DFT results

With r²SCAN+rVV10, we obtain for CsSmTiS4 (space group P21/m) a mh* (∥ b) of 0.55 m0, an effective hole mass along a direction tilted 8° from the normal to the b–c plane of 4.6 m0 and a hole eff. mass (8° from c) of 14 m0. With r²SCAN+rVV10, we obtain for Sb₂Te(0001) (P-3m1)/Al₂O₃(0001) (R-3c) a shortest nearest-neighbor distance across the interface of 2.84 Å and an interface dipole barrier of -0.02 eV. With r²SCAN+rVV10, we obtain for C₃₆H₁₂F₄N₄ (space group P-1) a number of electrons in occupied 2p states per F atom of 5.0 and an occupied F 2p band centre relative to the VBM of -7.07 eV. Calculations on CrSiSe3 (space group R-3) with r²SCAN+rVV10 and PBEsol+U yield an εs of 11.9. With MACE-MPA-0 (machine-learned potential), we obtain for BiRuCeO (space group P4/nmm) an atomic volume of 19.5 Å³/atom. Calculations on BaPbF₆ (barium hexafluoroplumbate) (space group R-3m) with r2SCAN yield a theoretical density of 6.00 g/cm^3, a decomposition energy ΔEd (compound minus competing phases) of 12 meV/atom and a cohesive energy Ec of 4.22 eV atom⁻¹. With r2SCAN, we obtain for Ti₇Ge (space group Pma2) a theoretical density of 4.99 g/cm^3, a decomposition energy ΔEd (compound minus competing phases) of 39 meV/atom, a cohesive energy Ec of 4.80 eV atom⁻¹ and an electronic DOS g(EF) of 0.73 per eV per atom. With r2SCAN, we obtain for a dilute Te solute in 4H-BaRuO3 (space group P63/mmc) (remark: it replaces Ru) an enthalpy of solution at saturation of 1.43 eV and a volume change of the host lattice of 5.8 Å³ per solute atom. Calculations on Cs3PrSm2Se6 (space group C2/m) with r²SCAN+rVV10 (remark: 4f levels left out) yield an energy above hull (E_hull) of 2 meV/atom and a theoretical density of 5.39 g/cm^3. With HSE06, we obtain for LaPtBi (space group P63mc) a calculated VBM–CBM gap of 0.00 eV. Calculations on Ni on Cu's site in Dy3CuGeSe7 (space group P63) with HSE06 (remark: 4f levels left out) yield an ε(+1/0) − Ev of 0.95 eV, an Ec − ε(+1/0) of 1.09 eV, an ε(0/-1) − Ev of 1.94 eV and an Ec − ε(0/-1) of 0.10 eV. Calculations on Tb₂Te₃ (terbium(III) telluride) (space group Fddd) with r²SCAN+rVV10 (remark: 4f levels left out) yield an energy above hull (E_hull) of 0.0 meV/atom, a theoretical density of 6.70 g/cm^3 and a spin-orbit-corrected formation energy per atom of -1.667 eV atom⁻¹. Calculations on Sn₂YTlBr₈ (space group P2/m) with r²SCAN+rVV10 yield a Bader volume averaged over Tl sites of 31.3 Å^3, a Bader volume averaged over Y sites of 14.9 Å^3, a Bader volume averaged over Sn sites of 24.3 Å^3 and a Bader volume averaged over Br sites of 40.0 Å^3. With r²SCAN+rVV10, we obtain for TlAg2TcBr8 (space group P-1) a magnitude of e²qQ/h at the Tc site of 10.8 MHz and a Tc NQR frequency ν_NQR (highest line) of 1.79 MHz. With r²SCAN+rVV10, we obtain for CuTlFr₂Br₆ (space group Fm-3m) an average Bader charge of Fr of 0.86 e, an average Bader charge of Tl of 0.96 e, an average Bader charge of Cu of 0.76 e and an average Bader charge of Br of -0.57 e. Calculations on URe2 (space group Cmcm) with r2SCAN yield an absolute local spin moment on U including SOC of 1.37 μ_B and a total spin mag. moment incl. SO coupling of 1.42 μB per formula unit.